Calculated properties

Formula  Space group  Functional  Electron mean free path λ at room temperature (r2SCAN) [nm]
NaLi2CdTl2  No. 123  phonons alone in r2SCAN, at 300 K  6.5